When Ca3HgN in Cmcm (element: F) is calculated with DFT (r2SCAN), the mean binding energy of F in the voids is 6.03 eV per atom, the swelling on filling with F is 4.1 %, the F atoms taken up per formula unit is 0.5, the energy above rivals once filled with F is 103 meV per atom and the mean binding energy of the F that fills it is 6.03 eV.